Calculated properties

Rh₄Sb₃Te₅ [R3, No. 146], Sb-121 Moessbauer spectrometry by r2SCAN → isomer shift against InSb (Sb) -0.63 mm/s, quadrupole coupling (Sb) -12.54 mm/s, field gradient Vzz (Sb) 28.6 ×10²¹ V/m², field gradient's asymmetry (Sb) 0.08
MnNi₂Pt [I-4m2, No. 119] by r2SCAN → theoretical band gap with spin-orbit coupling 0.00 eV
antifluorite K₂Se, geometry optimized at the r²SCAN+rVV10 level by CAM-B3LYP → theoretical least direct gap 5.76 eV
BaCl2F8 [I-4] by r2SCAN + spin-orbit coupling → valence spin splitting 2 meV, conduction spin splitting 0.00 meV
KAs₄O₆Br [P6/mmm, No. 191], mobile electrons by HSE06 + spin-orbit coupling → highest power factor over relaxation time (300 K) 18 ×10¹⁰ W/(m K² s), highest power factor over relaxation time (600 K) 50 ×10¹⁰ W/(m K² s), highest power factor over relaxation time (900 K) 74 ×10¹⁰ W/(m K² s)
Sr₆Ru₃O₁₄ [P3, No. 143] by r2SCAN → elastic constant (C15) 3.8 GPa
SnF₄(001)/hexagonal CdS(10-10) heterostructure by r2SCAN+rVV10 with HSE06 band edges → valence offset (film less substrate) -4.93 eV, conduction offset (film less substrate) -1.57 eV
WAg₂Cu [I4/mmm, No. 139], lattice fixed to that of WRh₂Cu by vdW-DF3-opt1 → density of states within about 0.2 eV of the Fermi level 0.730 states/eV per atom, mean Fermi velocity 2.871 10⁵ m/s